cubic CdSe(110) deposited on cubic GaSb(110) by r2SCAN+rVV10 with HSE06 band edges (remark: this method missed its lab check) => conduction band offset (CdSe relative to GaSb) -0.64 eV
tetragonal CuGaTe2(110) deposited on chalcopyrite CuAlTe2(110) by r2SCAN+rVV10 with HSE06 band edges (remark: this method missed its lab check) => conduction band offset (CuGaTe2 relative to CuAlTe2) -0.61 eV